Computed values

Q: What does r2SCAN give for a Zr-for-Hf substitution (next to 9 Au and 1 Pd) in intermetallic Hf$_2$PdAu$_3$ (P4mm) (substituted fraction x = 1/8)?
A: The cell parameter a is 3.526 angstrom, the unit-cell parameter c is 8.675 angstrom, the mean dopant–neighbour distance over the 10 closest atoms is 2.900 angstrom and the lattice volume change on a per-atom basis is 0.280 %.